Computed values

r2SCAN+rVV10 gives monoclinic C12H12CdO6 (C2/c) a cell volume (Z = 4) of 1168 Å³ and a volume per atom of 9.420 Å³.
SevenNet-l3i5 (machine-learned potential) predicts that luzonite-type InGa3N4 has a cell volume of 102.1 Å³, a number of formula units Z of 1 and a volume per atom of 12.77 Å³.